Computed values

N12 run on Mg2Cd4TeSSe4 (No. 12) finished: cell volume V = 531.5 Å³, number of atoms in the cell = 24, volume per atom = 22.14 Å³